Computed values

hybrid DFT (HSE06) predicts that tetragonal Sr$_{2}$AuSb (I4/mmm) has a unit cell volume (Z = 2) of 246.6 Å³. r2SCAN+rVV10 gives rhombohedral Cd$_{2}$Mn$_{3}$S$_{5}$ (R3m) a cell volume (hexagonal axes, 30 atoms) of 679.8 Å³. B3LYP gives Y8CrV7O32 (I-4) a conventional cell volume (96 atoms) of 1159 Å³ and a volume per atom of 12.07 Å³. r2SCAN+rVV10 gives monoclinic RbICl$_{4}$ (C2/c) a cell volume V (24 atoms) of 731.8 Å³. hybrid DFT (HSE06) predicts that hexagonal La$_{2}$CSe (P6$_{3}$/mmc) has a unit cell volume (Z = 2) of 198.8 Å³. vdW-DF2 gives monazite-type europium orthophosphate a cell volume of 309.6 Å³, a number of atoms in the cell of 24 and a volume per atom of 12.90 Å³. DFT (r2SCAN) predicts that cubic lithium iodide has a unit cell volume (Z = 4) of 218.1 Å³. PET-OMAD-S (machine-learned potential) gives Na2MgSnSe4 (I-4) (remark: doubtful: it relaxed to a cell whose proportions differ from the given one's by over 8%) a volume of the unit cell (Z = 2) of 457.6 Å³. DFT (LDA) predicts that monoclinic La$_{2}$Zn$_{3}$Ga$_{2}$ (C2/m) has a volume of the unit cell of 283.1 Å³, a number of atoms in the cell of 14 and a volume per atom of 20.22 Å³. DFT (r2SCAN) gives rhombohedral HfNbC$_{2}$ (R$\bar{3}$m) a unit cell volume (hexagonal axes) of 141.8 Å³, a number of atoms in the cell of 12 and a volume per atom of 11.82 Å³. DFT (r2SCAN) predicts that trigonal FrAgSnF$_{6}$ (P312) has a cell volume (9 atoms) of 202.1 Å³. DFT (r2SCAN) predicts that In3BiO7 (Cmcm) has a unit cell volume of 564.6 Å³ and a number of atoms in the cell of 44. r2SCAN+D4 predicts that orthorhombic GaHTe (Cmc2$_{1}$) has a unit cell volume (12 atoms) of 265.7 Å³ and a volume per atom of 22.14 Å³. Stillinger-Weber (force field) predicts that Zn5HgSTe5 (Cm) has a cell volume (24 atoms) of 661.8 Å³. r2SCAN+U predicts that Ag2MgO4 (I41/amd) has a volume of the conventional unit cell of 375.5 Å³, a number of atoms in the cell of 28 and a volume per atom of 13.41 Å³. r2SCAN+rVV10 predicts that HgPt2I6 (P-1) has a cell volume (Z = 1) of 313.7 Å³. DFT (PBEsol) predicts that orthorhombic AuIn (Pnma) has a cell volume V (8 atoms) of 165.6 Å³. DFT (PBEsol) gives monoclinic In$_{3}$GaAl$_{2}$Sb$_{6}$ (Pm) a unit-cell volume of 380.6 Å³ and a number of formula units Z of 1. DFT (r2SCAN) gives trigonal LiLuMg$_{2}$Cd$_{4}$Te$_{8}$ (P3m1) a volume of the conventional unit cell (16 atoms) of 544.0 Å³ and a volume per atom of 34.00 Å³. DFT (PBEsol) predicts that MgCdZn2S3Se (Cm) has a volume of the unit cell of 354.3 Å³, a number of formula units Z of 2 and a volume per atom of 22.14 Å³. DFT (PBEsol) predicts that CdInSbS (R3m) has a unit-cell volume (hexagonal axes) of 356.0 Å³ and a number of atoms in the cell of 12. PET-OMAD-S (machine-learned potential) predicts that cubic elemental antimony (Sb) (Pm$\bar{3}$m) has a unit cell volume of 28.68 Å³ and a number of atoms in the cell of 1. DFT (r2SCAN) gives tetragonal Be$_{3}$CoO$_{4}$ (I$\bar{4}$2m) a unit cell volume (16 atoms) of 127.1 Å³. SevenNet-l3i5 (machine-learned potential) predicts that orthorhombic Y$_{2}$Sc$_{6}$SbAs$_{7}$ (Imm2) has a unit cell volume of 717.1 Å³, a number of atoms in the cell of 32 and a volume per atom of 22.41 Å³. r2SCAN+rVV10 gives trigonal CuMo$_{3}$Te$_{6}$ (P3m1) a cell volume of 242.1 Å³ and a number of atoms in the cell of 10. PBE+D3(BJ) predicts that trigonal MoReS$_{4}$ (P$\bar{3}$m1) has a volume of the unit cell of 203.6 Å³ and a number of atoms in the cell of 12. DFT (r2SCAN) predicts that Ba3WN4 (Pmn21) has a unit cell volume (16 atoms) of 357.6 Å³. rev-vdW-DF2 predicts that orthorhombic HfCoZn (Cmcm) has a volume of the unit cell of 178.1 Å³, a number of atoms in the cell of 12 and a volume per atom of 14.84 Å³. MEAM (force field) gives A15 Fe (Pm-3n) a unit cell volume (8 atoms) of 95.68 Å³. DFT (r2SCAN) predicts that tetragonal MgIr$_{2}$Si (P4/mmm) has a unit-cell volume of 55.92 Å³, a number of atoms in the cell of 4 and a volume per atom of 13.98 Å³. DFT (r2SCAN) predicts that orthorhombic titanium(III) oxybromide (TiOBr) (Pmmn) has a cell volume of 116.4 Å³ and a number of atoms in the cell of 6. DFT (r2SCAN) predicts that orthorhombic Bi$_{2}$Hf$_{46}$O$_{94}$(O$_{2}$) (Imm2) has a conventional cell volume of 3243 Å³ and a number of formula units Z of 2.